DFT results

According to r²SCAN+rVV10, RbVSe2 (Fddd) has a C$_{V}$ at 50 K of 48.0 J/(mol K), a C$_{V}$ at 100 K of 71.2 J/(mol K), a C$_{V}$ at 200 K of 88.8 J/(mol K), a C$_{V}$ at 298 K of 94.4 J/(mol K), a C$_{V}$ at 600 K of 98.4 J/(mol K) and a C$_{V}$ at 1000 K of 99.2 J/(mol K). At the r2SCAN level, FeAsP (P2$_{1}$/c) shows a C$_{V}$ at 50 K of 5.7 J/(mol K), a C$_{V}$ at 100 K of 25.8 J/(mol K), a C$_{V}$ at 200 K of 53.4 J/(mol K), a C$_{V}$ at 298 K of 63.6 J/(mol K), a C$_{V}$ at 600 K of 71.7 J/(mol K) and a C$_{V}$ at 1000 K of 73.8 J/(mol K).